crystal  symmetry  system  method  result
LaScTa2O8  C2, No. 5  -  r²SCAN  lowest optical phonon frequency at Γ (imaginary shown as negative) 81.94 cm-1
AgInC4N4  P-43m, No. 215  under an applied pressure of 3 GPa  GGA-PBEsol  lowest optical phonon frequency at Γ (imaginary shown as negative) -65.83 cm-1; mean electronic dielectric constant ε∞ 2.466; static refractive index n(0) averaged over directions 1.570; optical anisotropy Δn (ne − no) 0.000
LuSb2O4Cl  P4/mmm, No. 123  ε_biax = +0.8% in the (100) plane  GGA-PBEsol  lowest optical phonon frequency at Γ (imaginary shown as negative) 70.29 cm-1; mean electronic dielectric constant ε∞ 6.221; static refractive index n(0) averaged over directions 2.494
Sc3Zn2Cd  P4/mmm  -  GGA-PBEsol  lowest optical phonon frequency at Γ (imaginary shown as negative) 91.38 cm-1; ab-plane electron-phonon resistivity at 300 K 32.07 μΩ-cm; phonon resistivity ρph parallel to c at T = 300 K 33.05 μΩ-cm; e-ph coupling constant 0.306; electronic mean free path ℓ at 300 K 4.104 nm
Hf4ZnP  I422, No. 97  -  GGA-PBEsol  lowest optical phonon frequency at Γ (imaginary shown as negative) 63.56 cm-1; ab-plane electron-phonon resistivity at 300 K 66.78 μΩ-cm; phonon resistivity ρph parallel to c at T = 300 K 38.47 μΩ-cm; e-ph coupling constant 0.546; electronic mean free path ℓ at 300 K 2.892 nm
NaLiMgSe2  I-4m2, No. 119  -  MACE-MPA-0+D3(BJ) (machine-learned potential)  lowest optical phonon frequency at Γ (imaginary shown as negative) -44.30 cm-1
ordered Hg0.5Zn0.5S  I-42d, No. 122  under an applied pressure of 4.5 GPa  GAM  lowest optical phonon frequency at Γ (imaginary shown as negative) 38.11 cm-1
Pb2CdSn2S5  R-3m  +1.5% biaxial strain in the (0001) plane, other dimensions held  r²SCAN  lowest optical phonon frequency at Γ (imaginary shown as negative) -50.39 cm-1
Mg3Y  Pm-3m  -  WC  lowest optical phonon frequency at Γ (imaginary shown as negative) 166.4 cm-1
B2 RuAl  Pm-3m  -4.5% uniaxial strain along [111], other dimensions held  rev-vdW-DF2  lowest optical phonon frequency at Γ (imaginary shown as negative) 312.4 cm-1
K2LiAlH6  Fm-3m  at 4.5 GPa  LDA  lowest optical phonon frequency at Γ (imaginary shown as negative) 185.9 cm-1; mean electronic dielectric constant ε∞ 3.936; static refractive index n(0) averaged over directions 1.984; optical anisotropy Δn (ne − no) 0.000
chalcopyrite AgAlSe2  I-42d, No. 122  +2% [001] uniaxial strain  PET-OMat-S (machine-learned potential)  lowest optical phonon frequency at Γ (imaginary shown as negative) 27.62 cm-1
EuMoCoP2  I-4m2, No. 119  keeping the EuFeCoP2 lattice  MACE-MPA-0 (machine-learned potential)  lowest optical phonon frequency at Γ (imaginary shown as negative) 123.9 cm-1
Au5Ag  Cmmm, No. 65  +1% [010] uniaxial strain  EAM (force field)  lowest optical phonon frequency at Γ (imaginary shown as negative) 69.50 cm-1
Ba4Au  Pm-3m  -  r²SCAN  lowest optical phonon frequency at Γ (imaginary shown as negative) 35.02 cm-1
K2Na2OSe  P4mm, No. 99  -  GGA-PBEsol  lowest optical phonon frequency at Γ (imaginary shown as negative) -41.07 cm-1; mean electronic dielectric constant ε∞ 3.804; static refractive index n(0) averaged over directions 1.950; optical anisotropy Δn (ne − no) -0.001
AuAlF6  R-3, No. 148  keeping the CuAlF6 lattice  SevenNet-0 (machine-learned potential)  lowest optical phonon frequency at Γ (imaginary shown as negative) -37.89 cm-1
C18H10Te4  P-1, No. 2  -  rVV10  lowest optical phonon frequency at Γ (imaginary shown as negative) 26.47 cm-1
BeZn4SeTe4  Imm2, No. 44  biaxially strained by +1.5% in the (100) plane, cell otherwise fixed  GGA-PBEsol  lowest optical phonon frequency at Γ (imaginary shown as negative) 44.48 cm-1
MgZr2Au  P4mm, No. 99  -  GGA-PBEsol  lowest optical phonon frequency at Γ (imaginary shown as negative) 88.62 cm-1; ab-plane electron-phonon resistivity at 300 K 29.77 μΩ-cm; phonon resistivity ρph parallel to c at T = 300 K 28.20 μΩ-cm; e-ph coupling constant 0.387; electronic mean free path ℓ at 300 K 7.456 nm
BiSBr  P21/m, No. 11  ε_biax = +0.8% in the (100) plane  MACE-MPA-0+D3(BJ) (machine-learned potential)  lowest optical phonon frequency at Γ (imaginary shown as negative) 40.16 cm-1
Cs2Pb2O3  R-3m, No. 166  -  GAM  lowest optical phonon frequency at Γ (imaginary shown as negative) -55.87 cm-1
Cr4Ru  I4/m, No. 87  ε_biax = -1% in the (001) plane  PET-OMAD-S (machine-learned potential)  lowest optical phonon frequency at Γ (imaginary shown as negative) 160.6 cm-1
LaAl2Ge2  P-3m1, No. 164  -  r²SCAN  lowest optical phonon frequency at Γ (imaginary shown as negative) 101.1 cm-1